Au₂AgBa₃ (No. 65) by DFT (r2SCAN) -> reflectance (450 nm) 42 %, reflectance (550 nm) 32 %, reflectance (633 nm) 33 %, reflectance (650 nm) 35 %
Sn₂Au (No. 166) by DFT (r2SCAN) -> reflectance (450 nm) 64 %, reflectance (550 nm) 79 %, reflectance (633 nm) 81 %, reflectance (650 nm) 81 %
Zn₉Ag₂Zr (No. 166) by DFT (r2SCAN) -> reflectance (450 nm) 58 %, reflectance (550 nm) 54 %, reflectance (633 nm) 58 %, reflectance (650 nm) 58 %
IrSi₄P₄ (No. 1) by DFT (r2SCAN) -> reflectance (450 nm) 39 %, reflectance (550 nm) 28 %, reflectance (633 nm) 23 %, reflectance (650 nm) 22 %
AgGa2Se4 (P-42m) by r2SCAN+rVV10 -> reflectance (450 nm) 19 %, reflectance (550 nm) 15 %, reflectance (633 nm) 14 %, reflectance (650 nm) 14 %
PdRh₃Ti₈ (No. 123) by DFT (r2SCAN) -> reflectance (450 nm) 55 %, reflectance (550 nm) 64 %, reflectance (633 nm) 61 %, reflectance (650 nm) 60 %
Sn₂Ag₃Ba (No. 12) by DFT (r2SCAN) -> reflectance (450 nm) 47 %, reflectance (550 nm) 48 %, reflectance (633 nm) 49 %, reflectance (650 nm) 49 %
AlGaCuMg₃Y₃ (No. 174) by DFT (r2SCAN) -> reflectance (450 nm) 54 %, reflectance (550 nm) 64 %, reflectance (633 nm) 60 %, reflectance (650 nm) 60 %
InHfRh₂ (No. 139) by DFT (r2SCAN) -> reflectance (450 nm) 45 %, reflectance (550 nm) 45 %, reflectance (633 nm) 51 %, reflectance (650 nm) 53 %
ordered CaAuGa₀.₅Al₁.₅ (No. 8) by DFT (r2SCAN) -> reflectance (450 nm) 58 %, reflectance (550 nm) 53 %, reflectance (633 nm) 55 %, reflectance (650 nm) 54 %
Zn₁₁AgSc (No. 12) by DFT (r2SCAN) -> reflectance (450 nm) 65 %, reflectance (550 nm) 60 %, reflectance (633 nm) 62 %, reflectance (650 nm) 62 %
Ga₄CuPdMg₂ (No. 38) by DFT (r2SCAN) -> reflectance (450 nm) 64 %, reflectance (550 nm) 61 %, reflectance (633 nm) 61 %, reflectance (650 nm) 62 %
AgCu₃ (No. 65) by DFT (r2SCAN) -> reflectance (450 nm) 56 %, reflectance (550 nm) 67 %, reflectance (633 nm) 75 %, reflectance (650 nm) 79 %
Zn₂NiMg₈ (No. 12) by DFT (r2SCAN) -> reflectance (450 nm) 79 %, reflectance (550 nm) 79 %, reflectance (633 nm) 78 %, reflectance (650 nm) 78 %
ZrScC (No. 12) by DFT (r2SCAN) -> reflectance (450 nm) 30 %, reflectance (550 nm) 35 %, reflectance (633 nm) 40 %, reflectance (650 nm) 42 %
BiLa₃O (No. 221) by r2SCAN+rVV10 -> reflectance (450 nm) 39 %, reflectance (550 nm) 36 %, reflectance (633 nm) 43 %, reflectance (650 nm) 47 %
fcc Li by DFT (r2SCAN) -> reflectance (450 nm) 96 %, reflectance (550 nm) 97 %, reflectance (633 nm) 97 %, reflectance (650 nm) 97 %
InGa3Al (C2/m) by DFT (r2SCAN) -> reflectance (450 nm) 86 %, reflectance (550 nm) 85 %, reflectance (633 nm) 84 %, reflectance (650 nm) 84 %
Ba3Ag2 (I4/mmm) by r2SCAN+rVV10 -> reflectance (450 nm) 47 %, reflectance (550 nm) 32 %, reflectance (633 nm) 38 %, reflectance (650 nm) 41 %
body-centered cubic Au by DFT (r2SCAN) -> reflectance (450 nm) 51 %, reflectance (550 nm) 72 %, reflectance (633 nm) 85 %, reflectance (650 nm) 87 %
PtLa₂O₄ (No. 139) by DFT (r2SCAN) -> reflectance (450 nm) 18 %, reflectance (550 nm) 17 %, reflectance (633 nm) 17 %, reflectance (650 nm) 17 %
La6ON5 (C2/m) by DFT (r2SCAN) -> reflectance (450 nm) 20 %, reflectance (550 nm) 20 %, reflectance (633 nm) 19 %, reflectance (650 nm) 19 %
Ga₂Cu₂MgLa (No. 164) by DFT (r2SCAN) -> reflectance (450 nm) 50 %, reflectance (550 nm) 47 %, reflectance (633 nm) 49 %, reflectance (650 nm) 51 %
C14 Laves phase Tc₂Tb by DFT (r2SCAN) -> reflectance (450 nm) 62 %, reflectance (550 nm) 63 %, reflectance (633 nm) 64 %, reflectance (650 nm) 65 %
Pt9Ga3B4 (P-62c) by DFT (r2SCAN) -> reflectance (450 nm) 47 %, reflectance (550 nm) 50 %, reflectance (633 nm) 47 %, reflectance (650 nm) 47 %
AgZrHf₂ (No. 123) by DFT (r2SCAN) -> reflectance (450 nm) 55 %, reflectance (550 nm) 61 %, reflectance (633 nm) 63 %, reflectance (650 nm) 62 %
InCuIrHf (No. 216) by DFT (r2SCAN) -> reflectance (450 nm) 51 %, reflectance (550 nm) 36 %, reflectance (633 nm) 45 %, reflectance (650 nm) 46 %
Al₂LaC₂ (No. 164) by DFT (r2SCAN) -> reflectance (450 nm) 32 %, reflectance (550 nm) 30 %, reflectance (633 nm) 27 %, reflectance (650 nm) 27 %
CdK₂Sb₂ (No. 12) by r2SCAN+rVV10 -> reflectance (450 nm) 41 %, reflectance (550 nm) 34 %, reflectance (633 nm) 34 %, reflectance (650 nm) 34 %
Al₈Ag₄Ca (No. 139) by DFT (r2SCAN) -> reflectance (450 nm) 72 %, reflectance (550 nm) 69 %, reflectance (633 nm) 68 %, reflectance (650 nm) 67 %
ZrPd6Ag (P4/mmm) by DFT (r2SCAN) -> reflectance (450 nm) 61 %, reflectance (550 nm) 58 %, reflectance (633 nm) 55 %, reflectance (650 nm) 54 %
RhYSb₂ (No. 129) by DFT (r2SCAN) -> reflectance (450 nm) 49 %, reflectance (550 nm) 50 %, reflectance (633 nm) 60 %, reflectance (650 nm) 61 %